r2SCAN+U run on cubic Cu₂CoO₄ (Fd3̄m) finished: Js = 0.16 T, spin polarization at the Fermi level = 13 %
r²SCAN run on rhombohedral EuAl₂O(BO₃)₂ (R32) finished: modulus of the aluminum nuclear quadrupole coupling e²Qq/h = 10.7 MHz, highest pure quadrupole resonance frequency of aluminum = 3.22 MHz, principal component of the electric field gradient at the boron site = 2.71 ×10²¹ V/m², quadrupole asymmetry parameter for boron = 0.00, modulus of the boron nuclear quadrupole coupling e²Qq/h = 2.66 MHz, highest pure quadrupole resonance frequency of boron = 1.33 MHz
r2SCAN + SOC run on monoclinic Te₃Se₄ (C2/m), hole-type charge carriers (remark: The undoped crystal's own electrons and holes change the coefficient by 10 μV/K or more up to 10²¹ per cm³ at 300 K, up to 10²¹ at 600 K and up to 10²¹ at 900 K, and the second set's often at heavier doping and lower temperature too. Those values, of which some even have their sign reversed, hang on the overlap, and on giving electrons and holes the same relaxation time. r2SCAN can close a real gap. HSE06 gives these bands no gap) finished: thermoelectric power at 900 K and a carrier density of 1e+18 cm⁻³ = 10 μV K⁻¹, thermoelectric power at 900 K and a carrier density of 1e+19 cm⁻³ = 9 μV K⁻¹, thermoelectric power at 900 K and a carrier density of 1e+20 cm⁻³ = 9 μV K⁻¹, thermoelectric power at 900 K and a carrier density of 1e+21 cm⁻³ = 5 μV K⁻¹
r²SCAN run on hexagonal CrTa₄S₈ (P6₃/mmc) finished: number of 3d electrons per chromium atom in filled states = 4.8, Cr 3d-band center vs. EF (occupied states) = -3.04 eV, number of 5d electrons per tantalum atom in filled states = 4.0, number of 3p electrons per sulfur atom in filled states = 4.5, S 3p-band center vs. EF (occupied states) = -4.13 eV
optPBE-vdW run on rhombohedral MnZnSe₂ (R3̄m) (remark: not the ground state) finished: ΔEf = -0.39 eV/atom
r²SCAN run on cubic NaSrIrH₆ (F4̄3m) finished: frequency of the lowest Γ-point optical mode (negative values denote imaginary frequencies) = 132.6 cm⁻¹, average high-frequency dielectric constant = 3.472, static refractive index n(0) averaged over directions = 1.863, Δn (ne − no) = 0.000
r²SCAN run on hexagonal BaAg₄Al (P6̄m2) finished: elastic constant C11 = 84.7 GPa, elastic constant C12 = 45.2 GPa, elastic constant C13 = 55.6 GPa, elastic constant C33 = 99.6 GPa, elastic constant C44 = 22.6 GPa
r2SCAN+rVV10 run on film of cubic TbHg (110) on cubic PbSe (110) finished: shortest distance across the interface = 2.81 Å
r²SCAN run on monoclinic W₇Mo₅ (C2/m) finished: unscreened Drude plasma energy = 7.36 eV, lowest volume plasmon energy Ep = 10.67 eV, solar absorptance at zero transmittance = 37 %, T_lum (film thickness 10 nm) = 16 %, hyperbolic spectral bandwidth Δ(ħω) = 0.00 eV, average interband contribution to Im(ε) in the 800–2500 nm range = 21
r2SCAN and r2SCAN+rVV10 run on orthorhombic SiP (remark: signs depend on the cell's orientation) finished: r42 = 0.22 pm/V, r23 = 0.20 pm/V, r51 = 0.16 pm/V, r13 = 0.12 pm/V, r33 = -0.03 pm/V
PBEsol run on tetragonal SrCa₂Au₃ (P4/mmm) (remark: without LO-TO splitting) finished: ω_max(Γ) = 200 cm⁻¹
HSE06 run on Mg2Au3Ag4 (C2/m), neutral Au-on-Mg antisite, 36-atom cell, from the pure elements (remark: doubtful: it includes the strain energy of another functional's geometry) finished: formation energy E_f = 1.00 eV